According to DFT-r2SCAN, SnSe [P63/mmc] has a unit cell volume (Z = 2) of 110.7 Å³.
At the DFT-r2SCAN level, BeAg2GeTe4 [I-42m, no. 121] shows a unit cell volume (Z = 2) of 461.9 Å³.